BaBePO4F (#9) was studied in r²SCAN+SOC, where its SOC-corrected r2SCAN band gap equals 7.07 eV.
Ni2CaTeO6 (#146) was studied in r²SCAN+U, where its effective density of states in the valence band at 300 K equals 1.7e+21 per cm³, its E(VB) − E(VB−1) in the spin channel of the valence-band maximum equals 0.00 eV and its energy offset to the valence-band maximum of the other spin channel equals 0.10 eV.
Within HSE06, Se on O's site in amorphous In2O3 (mean over sites) (remark: this method failed its lab check; a learned potential made the glass) is found to have an effective electron–electron correlation energy U (charge state +1) of -1.17 eV.
Pnma Sb2S3(100) on F-43m ZrCoBi(110) was studied in r²SCAN+rVV10 with HSE06 band edges, where its valence band offset Ev(Sb2S3) − Ev(ZrCoBi) equals -0.51 eV and its conduction band offset Ec(Sb2S3) − Ec(ZrCoBi) equals -0.02 eV.
Within r²SCAN+rVV10, C15H19ClN2OS (#2) is found to have an effective mass of electrons along the crystallographic a axis of 2.1 m_e, an effective mass of electrons at an angle of 10° to the crystallographic b axis of 7.7 m_e and an electron effective mass at 5° from the normal to the ab plane of 35 m_e.
Within DD-r²SCANH, cubic Li2S is found to have a calculated band gap of 5.45 eV.
Within r2SCAN, PdNiYGe2 (#119) is found to have a Vzz(Pd) of 1.76 ×10²¹ V/m², a ηQ(Pd) of 0.00, an unsigned quadrupole coupling constant (QCC) of Pd of 28.0 MHz, a highest Pd NQR frequency of 8.41 MHz, a Vzz(Ge) of 5.84 ×10²¹ V/m² and a ηQ(Ge) of 0.11.
Ba3ZrRu2O9 (P63/mmc) was studied in PBEsol+DMFT, where its highest long-lived on-site d-electron moment in the paramagnetic (PM) phase equals 0.989 Bohr magnetons and its max. d-shell μ_inst equals 1.689 Bohr magnetons.
Cu3Sn4O12 (Im-3) was studied in r2SCAN, where its σ_abs/V for a small spherical nanoparticle in water at λ = 400–700 nm equals 10 μm²/μm³ and its σ_abs/V for a small spherical nanoparticle in water at λ = 700–1350 nm equals 1.4 μm²/μm³.
CsCo2PdBr8 (R-3) was studied in r²SCAN+U+rVV10, where its effective density of states in the valence band at 300 K equals 4.1e+19 per cm³, its E(VB) − E(VB−1) in the spin channel of the valence-band maximum equals 0.36 eV and its energy offset to the valence-band maximum of the other spin channel equals 0.41 eV.
Ca6S5Se (#12) (-1% uniaxial strain along [100]) was studied in r2SCAN, where its static k value equals 10.8.
Ti4Li2O9 (#11) was studied in HSE06, where its calculated minimum direct band gap equals 4.88 eV, its calculated density equals 3.42 g/cm3 and its energy above the convex hull of competing phases equals 26 meV atom⁻¹.
Within r2SCAN, CuIrNiSr (#160) is found to have an optical reflectivity R at 450 nm of 52 %, an optical reflectivity R at 550 nm of 52 %, an optical reflectivity R at 633 nm of 48 % and an optical reflectivity R at 650 nm of 47 %.
Ca2PbF6 (Pnma) was studied in r²SCAN+rVV10, where its net magnetization equals 0.00 μB per atom.
Within PBEsol, Ca3IrC4 (C2/m) is found to have a Debye temperature derived from elastic moduli of 347.2 K.
Within r²SCAN+rVV10, tetragonal barium titanate (110) covered by indium antimonide (110) is found to have a work of separation per unit area of 0.63 J m-2, a shortest interatomic distance across the interface of 2.13 Å and an interfacial dipole of 0.67 eV.